Simulation summary

Q: What does DFT-r2SCAN give for ZnInSn [P-1]?
A: The product of resistivity and electron mean free path along the least favourable axis is 12.0 ×10⁻¹⁶ Ω m².

Task: estimate the DFT-r2SCAN result for Eu7Cl2F12 [P-6].
Answer: energy above the hull (EAH) 0.0 meV/atom, cohesive energy 5.29 eV atom⁻¹ and density 6.74 g/cc

Q: What does r2SCAN with HSE06 band edges give for a ZrSi contact on Ge (100)?
A: The electron injection barrier is 0.51 eV and the hole injection barrier is 0.14 eV.

Q: What does DFT-r2SCAN give for Sr3CaCu4O8 [Pmmm]?
A: The volume is 12.8 Å³/atom.

Q: What does r2SCAN+rVV10 give for I4/mmm MoSi2(110) on P-3m1 Pr2O2S(0001) (remark: this method failed a lab check: work of separation)?
A: The interfacial work of separation is 1.28 J/m2.

Task: estimate the DFT-r2SCAN result for HfZr₂InN [#123] (remark: elastically unstable).
Answer: density 8.95 g/cc

Q: What does r2SCAN + SOC give for hole-type charge carriers in ordered Mg₀.₂₅Cd₀.₅Zn₀.₂₅Te [#82]?
A: The largest ratio of power factor to scattering time at 300 K is 6.3 ×10¹⁰ W/(m K² s), the largest ratio of power factor to scattering time at 600 K is 18 ×10¹⁰ W/(m K² s) and the largest ratio of power factor to scattering time at 900 K is 35 ×10¹⁰ W/(m K² s).

Q: What does DFT-HSE06 give for In₄GeS₄ [#205]?
A: The computed minimum direct band gap is 2.02 eV and the computed band gap with SOC is 1.98 eV.

Task: estimate the r2SCAN + SOC result for hole-type charge carriers in Sr₂(CN₂)Cl₂ [#12].
Answer: absolute Seebeck coefficient S(T = 600 K) at doping level N = 1e+18 cm⁻³ 835 uV/K, absolute Seebeck coefficient S(T = 600 K) at doping level N = 1e+19 cm⁻³ 637 uV/K, absolute Seebeck coefficient S(T = 600 K) at doping level N = 1e+20 cm⁻³ 438 uV/K and absolute Seebeck coefficient S(T = 600 K) at doping level N = 1e+21 cm⁻³ 243 uV/K

Task: estimate the PBEsol+U result for V2O3 [C2/c].
Answer: wavenumber ν̃ of the most intense IR line 447 cm^-1, intensity of the strongest IR band 1399 km/mol, total IR intensity 5079 km/mol and highest polar LO phonon frequency 691 cm^-1

Task: estimate the r2SCAN+rVV10 result for C₁₄H₁₈O₆ [#2].
Answer: single-crystal elastic constant C11 24.0 GPa, single-crystal elastic constant C12 21.1 GPa, single-crystal elastic constant C13 19.5 GPa, single-crystal elastic constant C22 44.1 GPa, single-crystal elastic constant C23 25.3 GPa and single-crystal elastic constant C33 27.7 GPa

Task: estimate the r2SCAN+U result for NaV₂Cl₆ [#12].
Answer: absolute value of the nuclear quadrupole coupling constant of vanadium 4.32 MHz and position of the highest-frequency peak in the vanadium NQR spectrum 0.845 MHz